DFT results

| crystal | space group | functional | λep |
|---|---|---|---|
| orthorhombic TiAlGe | #63 | linear response in r²SCAN | 0.31 |
| orthorhombic Zr3CBi | #63 | linear response in r²SCAN | 0.40 |